First-principles data

NaPb2GaBr6 (R3) by r²SCAN + spin-orbit coupling -> Eg (r2SCAN+SOC) 1.82 eV
Na3Li3MgBr8 (R-3m) by r²SCAN + spin-orbit coupling -> Eg (r2SCAN+SOC) 5.12 eV
Cs6Br2ClF3 (C2/m) by r²SCAN + spin-orbit coupling -> Eg (r2SCAN+SOC) 5.04 eV
Ta9VO25 (I-4) by r²SCAN + spin-orbit coupling -> Eg (r2SCAN+SOC) 3.02 eV
LaBi3Ti3O12 (Pc) by r²SCAN + spin-orbit coupling -> Eg (r2SCAN+SOC) 2.77 eV
FrRbTl2Cl8 (I-4) by r²SCAN + spin-orbit coupling -> Eg (r2SCAN+SOC) 2.91 eV